Pnma InSbS3(001) on R-3m GeSb2Te4(0001) was studied in r2SCAN+rVV10 with HSE06 band edges, where its hole barrier from InSbS3 into GeSb2Te4 equals -1.80 eV and its electron barrier from GeSb2Te4 into InSbS3 equals 0.122 eV.